Computed values

1. Eu2OsIr3Si4 [P-4m2, No. 115]: DFT (PBE) volume of the unit cell (Z = 1) 173.4 Å³, volume per atom 17.34 Å³
2. KTiAs [P4/nmm, No. 129]: r²SCAN+rVV10 volume of the unit cell 149.6 Å³, number of atoms in the cell 6, volume per atom 24.94 Å³
3. Pd3Bi2S2 [I213, No. 199]: r²SCAN+rVV10 volume of the unit cell 578.5 Å³, number of formula units Z 4, volume per atom 20.66 Å³
4. Mg2MnPd6 [P42/mnm, No. 136]: r2SCAN meta-GGA volume of the unit cell (Z = 2) 272.7 Å³
5. In3Au6Bi2Sb [P1]: r2SCAN meta-GGA volume of the unit cell 273.1 Å³, number of formula units Z 1
6. ScNbO4 [Pnc2, No. 30]: HSE06 hybrid DFT volume of the unit cell (12 atoms) 139.3 Å³
7. L10 PtCd: r2SCAN meta-GGA volume of the unit cell (Z = 1) 34.02 Å³
8. GeS2 [Fdd2]: r2SCAN meta-GGA (remark: doubtful: it relaxed to a cell whose proportions differ from the given one's by over 8%) volume of the unit cell 2009 Å³, number of formula units Z 24